Crystal, Symmetry, Functional, Result
MgTaO3, Pm-3m, PBE, unit-cell volume 63.98 Å³; number of formula units Z 1; volume per atom 12.80 Å³
ordered CdS0.5Se0.5, R3m, SevenNet-l3i5 (machine-learned potential), "unit-cell volume (hexagonal axes, 12 atoms) 336.4 Å³"
Li3Tl3CdBr8, R-3m, r²SCAN+rVV10, "unit-cell volume (hexagonal axes, 45 atoms) 1279 Å³; volume per atom 28.42 Å³"
WAl5, P6_322, WC, unit-cell volume 182.7 Å³; number of formula units Z 2; volume per atom 15.23 Å³